Computed values

Within MACE-MPA-0 (machine-learned potential), RhMn (Pm-3m, no. 221) (remark: not the ground state) is found to have a conventional cell volume (Z = 1) of 28.30 Å³ and a volume per atom of 14.15 Å³.

Within PET-OMAD-S (machine-learned potential), AgTlO2 (R-3m, no. 166) is found to have a conventional cell volume (hexagonal axes, Z = 3) of 193.6 Å³ and a volume per atom of 16.13 Å³.

Within rVV10, AlPbTe3 (P-31m, no. 162) is found to have a cell volume (10 atoms) of 330.1 Å³.

Within PET-OMAD-S (machine-learned potential), GaBN2 (P3m1, no. 156) is found to have a volume of the conventional unit cell (Z = 1) of 34.34 Å³.

Within SevenNet-l3i5 (machine-learned potential), MgTi2Ir3 (P4/mmm, no. 123) is found to have a volume of the conventional unit cell (6 atoms) of 92.54 Å³.

Within PBE, LaAl2Ge2 (P-3m1, no. 164) is found to have a volume of the unit cell (Z = 1) of 115.3 Å³ and a volume per atom of 23.07 Å³.

CaTiWFeCoAs3 (P3m1, no. 156) was studied in r2SCAN, where its volume of the unit cell equals 137.6 Å³ and its number of atoms in the cell equals 8.

Within r2SCAN, Ba2IrPtSi2 (Cmc21) is found to have a unit cell volume of 637.4 Å³ and a number of atoms in the cell of 24.